{"formula": "cubic Mo1 Ti1 V2", "sg": "Fm-3m, No. 225", "xc": "DFT (PBEsol)", "unit-cell volume [Å³]": 227.5, "number of formula units Z": 4}
{"formula": "6R-tantalum disulfide", "xc": "r2SCAN+rVV10", "unit-cell volume (hexagonal axes, Z = 6) [Å³]": 348.7}
{"formula": "monoclinic Bi8 Fe3 Ni1 O16", "sg": "C2, No. 5", "xc": "PBE+U", "unit-cell volume [Å³]": 931.3, "number of formula units Z": 2, "volume per atom [Å³]": 16.63}
{"formula": "Cu4Ge2SeSTe4", "sg": "Cm", "xc": "DFT (PBEsol)", "unit-cell volume [Å³]": 571.6, "number of atoms in the cell": 24}
{"formula": "monoclinic Al1 Ga1 In2 N4", "sg": "Cm, No. 8", "xc": "GFN1-xTB (tight binding)", "unit-cell volume [Å³]": 235.3, "number of atoms in the cell": 16}
{"formula": "zinc-blende silver chloride", "xc": "DFT (PBEsol)", "unit-cell volume [Å³]": 204.2, "number of atoms in the cell": 8}
{"formula": "Pd5In3", "sg": "Pbam", "xc": "DFT (r2SCAN)", "unit-cell volume (Z = 2) [Å³]": 267.5}
{"formula": "cubic Pt1 Ru1 Sc1 Zr1", "sg": "F-43m, No. 216", "xc": "MS-B86bl", "unit-cell volume (Z = 4) [Å³]": 280.4}